Q: What does r²SCAN give for Al2AuPt9 [P4/mmm, tetragonal]?
A: The bulk modulus is 241 GPa.

Q: What does r2SCAN+rVV10 with HSE06 band edges give for Pm-3m MgAu(110) on Fm-3m CaO(100) (remark: this method failed a lab check: a barrier's change between two metals on one substrate)?
A: The n-type barrier height is 2.03 eV and the p-type barrier height is 3.28 eV.

Q: What does HSE give for BaLiLuSe3 [Cmcm, orthorhombic]?
A: The calculated band gap Eg is 2.24 eV.

Task: estimate the r²SCAN result for CLiNS [Pnma, orthorhombic].
Answer: formation energy per atom -0.45 eV atom⁻¹